DFT results

monoclinic In4SeS3 [Pm]
functional: HSE06+D3(BJ)
unit cell volume: 209.4 Å³
number of formula units Z: 1
volume per atom: 26.18 Å³

tetragonal Ta2CoO6 [P42/mnm]
functional: HSE
volume of the unit cell: 206.1 Å³
number of atoms in the cell: 18

triclinic C16H20S2 [P-1]
functional: r²SCAN+D3(BJ)-ATM
unit cell volume (Z = 1): 349.8 Å³
volume per atom: 9.206 Å³

Ag2CdSiTe4 [I-4]
functional: r²SCAN+rVV10
volume of the conventional unit cell (16 atoms): 497.3 Å³
volume per atom: 31.08 Å³

tetragonal CdMnCa2Sb2F2 [P-4m2]
functional: r²SCAN
volume of the unit cell (8 atoms): 167.8 Å³
volume per atom: 20.98 Å³

HfZr3Ni2 [P4mm]
functional: PET-OMat-S (machine-learned potential)
unit cell volume: 110.3 Å³
number of formula units Z: 1
volume per atom: 18.39 Å³

CsZrBrCl6 [P-1]
functional: r²SCAN
volume of the conventional unit cell (Z = 1): 306.6 Å³

cubic TaAg3S4 [P-43m]
functional: r²SCAN
unit cell volume (Z = 1): 225.1 Å³

spinel Y2CdS4
functional: PET-MAD-S 1.6+D3(BJ) (machine-learned potential)
unit cell volume (56 atoms): 1404 Å³

La3Y4In4 [Immm]
functional: r²SCAN
unit-cell volume: 710.4 Å³
number of formula units Z: 2

monoclinic C4N4O4Sn [P21/c]
functional: rVV10
volume of the unit cell (52 atoms): 758.0 Å³

orthorhombic CO2 [Pbcn]
functional: DFT-LDA
conventional cell volume (Z = 4): 148.0 Å³
volume per atom: 12.33 Å³

SrAg2S2 [I41/amd]
functional: HSE
unit cell volume: 485.9 Å³
number of formula units Z: 4

monoclinic Ac2K3Te4I [Cm]
functional: r²SCAN+rVV10
volume of the conventional unit cell (Z = 4): 1794 Å³

cubic GaAgLa2 [Fm-3m]
functional: PET-OMAD-S (machine-learned potential)
volume of the conventional unit cell: 417.1 Å³
number of formula units Z: 4
volume per atom: 26.07 Å³

Cd2Hg3SeTe4 [Imm2]
functional: GGA-PBE
unit cell volume (20 atoms): 716.7 Å³